Computed values

Formula	Symmetry	System	Functional	Remark	Result
K2SrCdSb2 (potassium strontium cadmium antimonide)	Pmc21	holes	r²SCAN + spin-orbit coupling	The undoped crystal's own electrons and holes change the coefficient by 10 μV/K or more up to 10¹⁸ per cm³ at 600 K and up to 10¹⁹ at 900 K, and the second set's often at heavier doping and lower temperature too. Those values hang on the gap, and on giving electrons and holes the same relaxation time. r2SCAN usually makes a gap too narrow. HSE06 gives these bands a gap of 0.73 eV	thermoelectric power at 300 K and a carrier density of 1e+18 cm⁻³ 421 μV K⁻¹; thermoelectric power at 300 K and a carrier density of 1e+19 cm⁻³ 235 μV K⁻¹; thermoelectric power at 300 K and a carrier density of 1e+20 cm⁻³ 98 μV K⁻¹; thermoelectric power at 300 K and a carrier density of 1e+21 cm⁻³ 24 μV K⁻¹
BaTcH9 (barium technetium hydride)	P63/mmc	-	r²SCAN shifted to the HSE06 gap	-	direct absorption onset at α = 1 μm⁻¹ 4.94 eV; calculated absorption threshold measured from the band-gap energy 0.44 eV; direct absorption onset at α = 10 μm⁻¹ 5.46 eV; linear absorption coefficient (direct transitions, 589 nm) 0.00 per μm; photovoltaic efficiency limit of a 0.5 μm film from direct optical transitions 0.0 %
Y3Ag2Zn9	Immm	-	DFT (r2SCAN)	-	formation energy per atom -0.36 eV/atom
Zn0.55Si0.3Ga0.15O1.375 glass	-	-	r²SCAN+rVV10	a learned potential made the glass	mass per unit volume 4.31 g cm⁻³
Ba3Rh4Sb4 (barium rhodium antimonide)	Immm	-	r²SCAN+rVV10	-	bulk resistivity times mean free path along the axis where the product is largest 83.3 ×10⁻¹⁶ Ω m²; spin polarization of the current 24 %
CsH2BrF8	C2/m	-	r²SCAN shifted to the HSE06 gap	-	direct absorption onset at α = 1 μm⁻¹ 5.04 eV; calculated absorption threshold measured from the band-gap energy 0.07 eV; direct absorption onset at α = 10 μm⁻¹ 5.04 eV; linear absorption coefficient (direct transitions, 589 nm) 0.00 per μm; photovoltaic efficiency limit of a 0.5 μm film from direct optical transitions 0.0 %
AgCrSe2	R3m	-	r²SCAN shifted to the HSE06 gap	-	calculated absorption threshold measured from the band-gap energy 0.77 eV; direct absorption onset at α = 10 μm⁻¹ 1.66 eV; linear absorption coefficient (direct transitions, 589 nm) 29 per μm; photovoltaic efficiency limit of a 0.5 μm film from direct optical transitions 10.9 %
Mn4Si3 (manganese silicide)	I-43d	-	DFT (r2SCAN)	-	net magnetic moment μ 1.68 μB per atom
V21LuTe22Se17S3	Cm	-	DFT (r2SCAN)	the magnetic order is undecided	maximum local magnetic moment 1.72 Bohr magnetons; saturation magnetic polarisation Js 0.22 T; modulus of the electron spin polarization P(EF) 25 %; lowest energy among non-FM spin configurations, referenced to FM 3 meV per magnetic atom
HfNi2P2 (hafnium nickel phosphide)	P-3m1	-	DFT (r2SCAN)	-	reflectivity (450 nm) 40 %; reflectivity (550 nm) 43 %; reflectivity (633 nm) 43 %; reflectivity (650 nm) 43 %
CeHfV2O6 (cerium hafnium vanadium oxide)	P1	-	hybrid DFT (HSE06)	-	calculated minimum vertical gap between the valence and conduction bands 2.12 eV
La2Zr2O7 (lanthanum zirconium oxide)	C2/m	-	DFT (r2SCAN)	-	mean Bader effective charge QB of La 2.18 e; mean Bader effective charge QB of Zr 2.58 e; mean Bader effective charge QB of O -1.36 e
Pt-Ga compound PtGa	Pnma	-	DFT (r2SCAN)	-	L* value 77; color coordinate a* 1; CIELAB b* 0.00; CIELAB chroma 1
Ba-Ag-Zn compound Ba6AgZn5	Cmmm	-	DFT (r2SCAN)	-	Ba 5p PDOS per atom integrated over occupied states 6.0; occupied Ba 5p band center relative to the Fermi level -14.12 eV; Ag 4d PDOS per atom integrated over occupied states 9.9; occupied Ag 4d band center relative to the Fermi level -4.75 eV; Zn 3d PDOS per atom integrated over occupied states 10; occupied Zn 3d band center relative to the Fermi level -7.20 eV
Al0.81Hf0.19O1.595 glass	-	-	r²SCAN+rVV10	a learned potential made the glass	density (d) 4.721 g cm⁻³; modulus of elasticity in tension 161.854 GPa; cation coordination number (mean) 4.987; bond length (mean) 1.885 angstrom; E_form -3.336 eV/atom
Rb2LiVO4 (rubidium lithium vanadium oxide)	Cmc21	-	DFT (r2SCAN)	-	elastic tensor component C11 84.6 GPa; elastic tensor component C12 20.6 GPa; elastic tensor component C13 17.8 GPa; elastic tensor component C22 53.5 GPa; elastic tensor component C23 27.7 GPa; elastic tensor component C33 75.4 GPa